{"formula": "IrO2", "sg": "P42/mnm", "xc": "DFT-HSE06", "Ir spin magnetic moment m_s [μB]": 0.00}
{"formula": "HoIr", "sg": "Pm-3m", "xc": "SCAN", "remark": "4f moments left out", "Ir spin magnetic moment m_s [μB]": 0.11}